| formula | space group | functional | result |
|---|---|---|---|
| IrPt3B8 | Fmm2 | PET-OMAD-S (machine-learned potential) | unit cell volume (Z = 4) 466.6 Å³; volume per atom 9.722 Å³ |
| FeRuN4 | P2_12_12 | PET-OMat-S (machine-learned potential) | volume of the unit cell (12 atoms) 100.9 Å³; volume per atom 8.407 Å³ |
| CaAuGa3 | I4mm | DFT-PBEsol | unit cell volume (Z = 2) 195.5 Å³ |
| Ge3Si | C2/m | r2SCAN+rVV10 | conventional cell volume 351.6 Å³; number of atoms in the cell 16; volume per atom 21.97 Å³ |